crystal; space group; case; functional; result
Ca₂Sn₃O₈; P6₃mc, No. 186; -; r²SCAN; bulk modulus K 115 GPa
Li₃InV₂O₈; C2/m, No. 12; -; r²SCAN; E_f -2.4 eV atom⁻¹
Sc₂TaPO₈; Cmmm, No. 65; at 6 gigapascals; TASK; calculated band gap 2.8 eV
Ta₂RhSi₂; P4/mbm, No. 127; -; GGA-PBEsol; electron-phonon resistivity at 300 K 84 μΩ·cm
Sr₂Pd₅Cu₅; Pmmm, No. 47; -; r²SCAN; "interband ε_2 at 0.5 eV 10; interband ε_2 at 0.75 eV 19; interband ε_2 at 1 eV 22; interband ε_2 at 1.25 eV 26; interband ε_2 at 1.5 eV 26; interband ε_2 at 2 eV 23"
TaNbN; P-3m1; (11-20) surface, 9.3 Å film; GGA-PBEsol; work function Φ 3.7 eV
Hg₂SiTe₄; I-42m, No. 121; -; r2SCAN+SOC; r2SCAN band gap with spin-orbit coupling 0.83 eV
barite-type europium(II) sulfate; -; -; r²SCAN; "minimum S–O interatomic distance 1.46 Å; minimum Eu–O interatomic distance 2.51 Å"